Computed values

We ran r2SCAN+rVV10 on R-3m Bi(0001) on Fm-3m ThO2(111) (remark: this method failed a lab check: work of separation) and found that its work of separation is 0.36 J/m².
When Ia-3 La2O3(110) on I-42d CuBSe2(101) is calculated with r2SCAN+rVV10, the work of separation is 1.48 J/m², the shortest distance across is 1.31 Å and the interface dipole is -2.80 eV.
When Pm-3m YbPd(111) on Fm-3m Pd(111) is calculated with r2SCAN+rVV10, the work of separation is 3.28 J/m² and the shortest distance across is 2.68 Å.
When Fd-3m ScNi2(100) on Ccce AuSn4(010) is calculated with r2SCAN+rVV10, the work of separation is 2.69 J/m², the shortest distance across is 2.46 Å and the contact potential is 0.10 eV.